First-principles data

Mg6ZnSn (space group P4/mmm)
functional: r2SCAN
partial DOS of Zn 3d states at EF per eV and Zn atom: 0.006
partial DOS of Sn 5s states at EF per eV and Sn atom: 0.036
partial DOS of Sn 5p states at EF per eV and Sn atom: 0.41